According to r2SCAN meta-GGA, KY₂CuSe₄ in Cmcm, orthorhombic has a magnetic moment of 0.00 μB per formula unit.